* InS (space group Pnnm), -0.5% biaxial strain in the (100) plane: GGA-PBEsol lowest optical phonon at the zone centre (negative if imaginary) 40.26 cm⁻¹, mean electronic relative permittivity 10.36, long-wavelength refractive index (mean over directions) 3.219
* delafossite LaCuO2, neutral Cu vacancy, copper-rich environment: r²SCAN formation energy 1.76 eV
* Y4MgSe7 (space group Cm, No. 8): r²SCAN + spin-orbit coupling (remark: The undoped crystal's own electrons and holes change the coefficient by 10 μV/K or more up to 10¹⁸ per cm³ at 900 K, and the second set's often at heavier doping and lower temperature too. Those values hang on the gap, and on giving electrons and holes the same relaxation time. r2SCAN usually makes a gap too narrow. HSE06 gives these bands a gap of 1.31 eV) undoped Seebeck coefficient (600 K) -22 μV/K, undoped Seebeck coefficient (900 K) -37 μV/K
* Ba2CuTi2F14 (space group C2/c, No. 15): r²SCAN distance to the next valence band of its spin 0.00 eV, distance to the valence top of the other spin 0.59 eV